## Pd2Co3 (space group R-3m, #166)
PET-OMat-S (machine-learned potential) results
conventional cell volume (hexagonal axes, 15 atoms): 193.2 Å³

## K2MnAuF8 (space group C2/m, #12)
r2SCAN+U+rVV10 results
unit-cell volume: 363.1 Å³
number of atoms in the cell: 24

## C26H10N4 (space group P-1, #2)
LDA results
volume of the conventional unit cell (40 atoms): 402.4 Å³

## Mg2CdZnSe4 (space group I-42m, #121)
r2SCAN+rVV10 results
unit cell volume (16 atoms): 409.9 Å³

## C18H12N4 (space group P-1, #2)
r2SCAN+D3(BJ) results
volume of the conventional unit cell: 357.6 Å³
number of formula units Z: 1
volume per atom: 10.52 Å³

## AuInGeSe2S2 (space group C2, #5)
HSE results
conventional cell volume: 347.3 Å³
number of formula units Z: 2
volume per atom: 24.80 Å³

## Mg3Zn3SeTe5 (space group P3m1, #156)
r²SCAN results
cell volume: 360.5 Å³
number of atoms in the cell: 12

## FeCo2Ni (space group R3m, #160)
EAM (force field) results
cell volume (hexagonal axes, Z = 3): 134.0 Å³
volume per atom: 11.17 Å³

## ZnPbO3 (space group R-3, #148)
r²SCAN results
unit cell volume (hexagonal axes): 368.2 Å³
number of atoms in the cell: 30

## HfNb3Mo2C3 (space group P3m1, #156)
PET-OMat-S (machine-learned potential) results
unit cell volume: 125.8 Å³
number of formula units Z: 1

## Hf2CS (space group R-3m, #166)
r2SCAN+SOC results
unit-cell volume (hexagonal axes): 180.3 Å³
number of formula units Z: 3

## TaW4ZrN6 (space group P-6m2)
r²SCAN results
conventional cell volume (Z = 1): 127.9 Å³

## La2HfTiO7 (space group Imma, #74)
PW91 results
cell volume V: 607.6 Å³
number of formula units Z: 4

## Sr3AuPO2 (space group Pmm2, #25)
r²SCAN results
unit-cell volume (Z = 10): 1528 Å³

## Hg2Ni2O7 (space group Fd-3m)
r²SCAN results
conventional cell volume (88 atoms): 939.8 Å³

## MoN (space group P63/mmc, #194)
r²SCAN results
volume of the conventional unit cell: 79.92 Å³
number of formula units Z: 4

## Ti3Ru3Ge2P (space group P-62m, #189)
r²SCAN results
cell volume V: 130.0 Å³
number of atoms in the cell: 9

## LaSbTe (space group P4/nmm)
GGA-PBE results
unit cell volume (Z = 2): 188.7 Å³

## NaLiMgCoF6 (space group R3, #146)
CAM-B3LYP results
unit cell volume (hexagonal axes): 328.8 Å³
number of atoms in the cell: 30

## MnP-type PtSi
MACE-MPA-0 (machine-learned potential) results
cell volume (Z = 4): 121.4 Å³
volume per atom: 15.18 Å³

## VAu5 (space group P4/mmm, #123)
MACE-MPA-0 (machine-learned potential) results
remark: not the ground state
volume of the unit cell: 103.9 Å³
number of atoms in the cell: 6

## Cs3TlCl6 (space group Fm-3m, #225)
MACE-MPA-0 (machine-learned potential) results
unit cell volume: 1611 Å³
number of formula units Z: 4

## AgPbSb (space group F-43m, #216)
r²SCAN results
cell volume V (12 atoms): 331.0 Å³
volume per atom: 27.58 Å³

## TiSnO4 (space group I-4m2, #119)
GGA-PBEsol results
volume of the unit cell (12 atoms): 152.3 Å³
volume per atom: 12.69 Å³

## BaCaSe2 (space group P63/mmc, #194)
SG4 results
unit cell volume (8 atoms): 237.1 Å³

## LiBiSSe (space group R3m)
PET-OMAD-S (machine-learned potential) results
unit cell volume (hexagonal axes, 12 atoms): 264.5 Å³

## LaIn (space group I4/mmm)
GGA-PBEsol results
unit cell volume: 463.0 Å³
number of atoms in the cell: 16

## FeScTaO5 (space group Cmc21, #36)
r2SCAN+U results
cell volume V: 413.4 Å³
number of formula units Z: 4
volume per atom: 12.92 Å³

## SiSSe (space group P3m1, #156)
MACE-MPA-0+D3(BJ) (machine-learned potential) results
cell volume (Z = 1): 58.49 Å³
volume per atom: 19.50 Å³

## Ti8O13 (space group R-3, #148)
r2SCAN+U+rVV10 results
unit cell volume (hexagonal axes): 752.8 Å³
number of atoms in the cell: 63

## V6Si5 (space group Ibam, #72)
r²SCAN results
volume of the unit cell: 568.9 Å³
number of atoms in the cell: 44
volume per atom: 12.93 Å³

## Nb2TiSnS4Se4 (space group C2/m, #12)
LDA results
unit cell volume (24 atoms): 478.4 Å³